Calculations on SnGa3Ag4Ca2 (P-4m2, tetragonal) with DFT-r2SCAN yield an ε2^inter(3 eV) of 7.2 and an ε2^inter(5 eV) of 5.1.
Calculations on Pt9Pd2Sb (P4/mmm, tetragonal) with DFT-r2SCAN yield an ε2^inter(0.5 eV) of 142, an ε2^inter(0.75 eV) of 101, an ε2^inter(1 eV) of 71, an ε2^inter(1.25 eV) of 52, an ε2^inter(1.5 eV) of 35 and an ε2^inter(2 eV) of 22.
Calculations on Rh2LaAs (Cmcm, orthorhombic) with DFT-r2SCAN yield an ε2^inter(3 eV) of 16 and an ε2^inter(5 eV) of 8.3.
Calculations on PtRhNi2Ge2 (P4mm, tetragonal) with DFT-r2SCAN yield an ε2^inter(3 eV) of 17 and an ε2^inter(5 eV) of 9.1.
With DFT-r2SCAN, we obtain for Ti2MoIn (P4/mmm) an ε2^inter(3 eV) of 24 and an ε2^inter(5 eV) of 12.
Calculations on Ga3Pd12Nb (P4/mmm, tetragonal) with DFT-r2SCAN yield an ε2^inter(0.5 eV) of 47, an ε2^inter(0.75 eV) of 39, an ε2^inter(1 eV) of 35, an ε2^inter(1.25 eV) of 37, an ε2^inter(1.5 eV) of 39 and an ε2^inter(2 eV) of 36.
With DFT-r2SCAN, we obtain for ScSi (Cmcm) an ε2^inter(3 eV) of 14 and an ε2^inter(5 eV) of 11.
Calculations on Au5GeBi2 (Cm, monoclinic) with DFT-r2SCAN yield an ε2^inter(3 eV) of 15 and an ε2^inter(5 eV) of 5.8.
Calculations on AgPt3Y2Si4 (P-4m2, tetragonal) with DFT-r2SCAN yield an ε2^inter(0.5 eV) of 38, an ε2^inter(0.75 eV) of 27, an ε2^inter(1 eV) of 19, an ε2^inter(1.25 eV) of 22, an ε2^inter(1.5 eV) of 19 and an ε2^inter(2 eV) of 9.8.
Calculations on Ga2Zn2Rh2Mg (R-3m, rhombohedral) with DFT-r2SCAN yield an ε2^inter(3 eV) of 13 and an ε2^inter(5 eV) of 7.2.
With DFT-r2SCAN, we obtain for AlCu2La (R-3m, rhombohedral) an ε2^inter(0.5 eV) of 50, an ε2^inter(0.75 eV) of 43, an ε2^inter(1 eV) of 35, an ε2^inter(1.25 eV) of 23, an ε2^inter(1.5 eV) of 26 and an ε2^inter(2 eV) of 10.
With DFT-r2SCAN, we obtain for TaTiC (P3m1, trigonal) an ε2^inter(0.5 eV) of 15, an ε2^inter(0.75 eV) of 25, an ε2^inter(1 eV) of 25, an ε2^inter(1.25 eV) of 25, an ε2^inter(1.5 eV) of 19 and an ε2^inter(2 eV) of 19.
Calculations on AlGaCuSr (R3m, rhombohedral) with DFT-r2SCAN yield an ε2^inter(0.5 eV) of 24, an ε2^inter(0.75 eV) of 15, an ε2^inter(1 eV) of 21, an ε2^inter(1.25 eV) of 34, an ε2^inter(1.5 eV) of 18 and an ε2^inter(2 eV) of 11.
With DFT-r2SCAN, we obtain for La2Pd4InGa3 (P-4m2) an ε2^inter(0.5 eV) of 87, an ε2^inter(0.75 eV) of 56, an ε2^inter(1 eV) of 39, an ε2^inter(1.25 eV) of 23, an ε2^inter(1.5 eV) of 17 and an ε2^inter(2 eV) of 12.
With DFT-r2SCAN, we obtain for Au2GeBi (Pmmn, orthorhombic) an ε2^inter(0.5 eV) of 107, an ε2^inter(0.75 eV) of 61, an ε2^inter(1 eV) of 40, an ε2^inter(1.25 eV) of 29, an ε2^inter(1.5 eV) of 24 and an ε2^inter(2 eV) of 20.
Calculations on LaMg8Zn4 (I4/mmm) with DFT-r2SCAN yield an ε2^inter(3 eV) of 8.5 and an ε2^inter(5 eV) of 2.5.